First-principles data

compound; space group; method; result
SrCaPI; R3m; HSE06+D3; cell volume (hexagonal axes, 12 atoms) 362.6 Å³
Ni2BaSb2O8; R3; CHGNet 0.3.0 (machine-learned potential); "cell volume (hexagonal axes) 587.0 Å³; number of formula units Z 3; volume per atom 15.05 Å³"
intermetallic Sc3PdNi2; P4/mmm; rev-vdW-DF2; "cell volume 97.58 Å³; number of formula units Z 1"
Cd4Te3S; P-43m; DFT-PBEsol; "cell volume (8 atoms) 250.7 Å³; volume per atom 31.34 Å³"